We ran r2SCANh on monoclinic Cs2Mo3O10 [C2/c] and found that its unit cell volume is 1166 Å³ and its number of atoms in the cell is 60. We ran DFT-LDA on ZnSiN2 [R3m] and found that its unit cell volume (hexagonal axes, Z = 3) is 122.3 Å³. When orthorhombic Ta3Co [Cmcm] is calculated with GGA-PBEsol, the unit cell volume is 252.1 Å³ and the number of formula units Z is 4. When monoclinic Ti8Si2C3N [Cm] is calculated with HSEsol, the unit cell volume (Z = 2) is 338.8 Å³ and the volume per atom is 12.10 Å³. When orthorhombic InCrO4 [Cmcm] is calculated with r2SCAN+U, the unit cell volume (24 atoms) is 315.6 Å³. When TiCo [Pnma] is calculated with MACE-MPA-0 (machine-learned potential), the unit cell volume is 106.7 Å³ and the number of formula units Z is 4. We ran GGA-PBEsol on orthorhombic Cr2P [Pnma] and found that its unit cell volume is 137.3 Å³ and its number of atoms in the cell is 12. When trigonal HfTi3Zn2 [P-3m1] is calculated with r2SCAN meta-GGA (remark: doubtful), the unit cell volume is 102.5 Å³ and the number of formula units Z is 1. We ran r2SCAN meta-GGA on orthorhombic CaLaNi2C4 [Amm2] and found that its unit cell volume (16 atoms) is 210.6 Å³. We ran r2SCAN+U on monoclinic KVP2O7 [P21/c] and found that its unit cell volume (44 atoms) is 584.8 Å³. When θ-CuAl2 is calculated with PBEsol, at 300 K with vibrations, on the crystal relaxed again in that, the unit cell volume (12 atoms) is 176.3 Å³ and the volume per atom is 14.69 Å³. We ran r2SCAN meta-GGA on monoclinic HfTi4Mn [C2/m] and found that its unit cell volume is 199.4 Å³, its number of formula units Z is 2 and its volume per atom is 16.62 Å³.